Calculated properties

GaAl3N4 (space group P63mc) / GGA-PBEsol / unit cell volume 171.0 Å³ / number of formula units Z 2
Ga2AlN3 (space group P63mc) / GGA-PBE / unit cell volume (Z = 2) 136.7 Å³ / volume per atom 11.39 Å³
fluorite-type CoSi2 (space group Fm-3m) / GGA-PBEsol / unit cell volume (12 atoms) 150.1 Å³
Ca3BaS4 (space group Cmmm) / r²SCAN / unit cell volume 410.2 Å³ / number of formula units Z 2 / volume per atom 25.63 Å³
alpha-GeS / rev-vdW-DF2 / unit cell volume 166.9 Å³ / number of atoms in the cell 8
Ge2SiO6 (space group P42/mnm) / r2SCAN+rVV10 / unit cell volume 157.1 Å³ / number of formula units Z 2
LaEuOF3 (space group P4/nmm) / r²SCAN / unit cell volume 194.5 Å³ / number of formula units Z 2
InZnAgS3 (space group Cm) / optB88-vdW / unit cell volume 285.5 Å³ / number of formula units Z 2 / volume per atom 23.79 Å³
AlFeCo7Ta3 (space group P3m1) / HSE / unit cell volume (Z = 1) 159.8 Å³
CsCl-type FeCo / TPSS / unit cell volume 22.36 Å³ / number of formula units Z 1
AlNiLa (space group P-62m) / GGA-PBEsol / unit cell volume (Z = 3) 174.1 Å³
B1 GdN / rev-vdW-DF2 / unit cell volume (8 atoms) 122.1 Å³